Computed values

Crystal & Symmetry & Method & Unit cell volume (16 atoms) [Å³] & Volume per atom [Å³] \\
\hline
ordered CuBTe0.25S0.25Se1.5 & P1 & r²SCAN & 273.2 & 17.08 \\